Crystal  Symmetry  System  Theory  Remark  Result  measured
GeP4SnZn2  I-4, tetragonal  -  r²SCAN with spin–orbit coupling  -  undoped electrical conductivity over relaxation time along the a axis at 900 K 0.0023 ×10¹⁸ per Ω m s; intrinsic c-axis conductivity per unit relaxation time (σc/τ) at T = 900 K 0.0022 ×10¹⁸ per Ω m s  -
GeLa2Pt2Si3  Amm2, orthorhombic  -  BEEF-vdW  doubtful: it includes the strain energy of another functional's geometry  formation enthalpy -0.97 eV per atom  -
Bi2GeLa6Te3  C2/m, monoclinic  -  r²SCAN+rVV10  -  Te-5s N(EF) per eV per Te atom 0.003; Te-5p N(EF) per eV per Te atom 0.056  -
AlCoCuNi  F-43m, cubic  -  r²SCAN  -  density of states N(E) averaged over approximately EF ± 0.2 eV 0.652 states/eV per atom; average vF 3.003 10⁵ m/s  -
delta-AuSn  -  (0001) in-plane biaxial strain of +1.2%  vdW-DF  -  minimum optical phonon frequency ω_min at the Γ point (imaginary modes negative) 44.33 cm^-1  -
EuSi2  P6/mmm, hexagonal  -  r²SCAN  -  N(EF) 0.48 per eV per atom  -
Ag3La2Sc  P4/mmm, tetragonal  -  r²SCAN  -  first-neighbor distance r(Sc–Ag) 2.96 Å; first-neighbor distance r(La–Ag) 3.28 Å  -
hexagonal SeZn  -  shear strain of +3.6% between the [11-20] and [1-100] directions  TASK  -  theoretical direct gap Eg,dir 2.853 eV  unstrained SeZn (wurtzite, P63mc): band gap 2.8 eV
Mg3Pt2RhY3  P-62m, hexagonal  -  r²SCAN  -  σ_abs/V for a small spherical nanoparticle in water at λ = 400–700 nm 21 μm²/μm³; σ_abs/V for a small spherical nanoparticle in water at λ = 700–1350 nm 5.5 μm²/μm³  -
cubic BaNbO3  -  Ge atom occupying a Nb lattice site, with 12.5% germanium  HSE12s  -  density of states N(E) averaged over approximately EF ± 0.4 eV 0.220 states/eV per atom  -
Mg4Pt4Sc5  I4/m, tetragonal  -  r²SCAN  -  mean Sc Bader volume 12.8 Å^3; mean Mg Bader volume 7.2 Å^3; mean Pt Bader volume 39.9 Å^3  -
Mg3Ir2ZnSi2  P3m1  Cu substituting for Mg (next to 4 Ir, 4 Mg and 3 Si), 1 in 12  HSE  doubtful: it includes the strain energy of another functional's geometry  ΔE_sub 0.63 eV  -
EuH6O16S4  P-1, triclinic  -  r²SCAN+rVV10  -  magnetic moment per atom 0.26 μB/atom  -
GeO12S3Zn  R3c, rhombohedral  -  r²SCAN  -  position of the strongest Raman peak 657 cm^-1; area percentage of the strongest Raman peak 16; absolute Raman efficiency of the dominant peak 46 ×10⁻⁹ per cm per sr; total Raman scattering efficiency S 280 ×10⁻⁹ per cm per sr; average high-frequency dielectric constant ε∞ 2.67  -
BiGaO8V2  P-3m1, trigonal  -  HSE  -  theoretical energy band gap 3.97 eV  -
LaO11Ta3Zr  C2, monoclinic  -  r²SCAN  -  G-modulus 64.6 GPa; E-modulus 172 GPa; Poisson coefficient 0.33; volumetric mass density 7.36 g cm⁻³; K 171 GPa; universal anisotropy index A^U 1.2  -